monoclinic BaAsN [No. 12] by r2SCAN+rVV10 → E_form -0.8 eV per atom